First-principles data

Formula & Space group & Theory & Cell volume V [Å³] & Number of formula units Z & Volume per atom [Å³] \\
\hline
orthorhombic Na$_2$PtSe$_2$ & Cmc2$_1$ & DFT (LDA) & 422.3 & 4 & 21.12 \\